{"formula": "AlPS4", "sg": "P-42c", "case": "p-type carriers", "xc": "HSE06 with spin–orbit coupling", "Seebeck coefficient at 300 K and a carrier concentration of 1e+18 cm⁻³ [μV/K]": 546, "Seebeck coefficient at 300 K and a carrier concentration of 1e+19 cm⁻³ [μV/K]": 350, "Seebeck coefficient at 300 K and a carrier concentration of 1e+20 cm⁻³ [μV/K]": 179, "Seebeck coefficient at 300 K and a carrier concentration of 1e+21 cm⁻³ [μV/K]": 84}